Q: What does r2SCAN + SOC give for Mg2HgCdSe4 [I-42m]?
A: The intrinsic conductivity per unit relaxation time (σ/τ) at T = 900 K is 0.00071 ×10¹⁸ per Ω m s.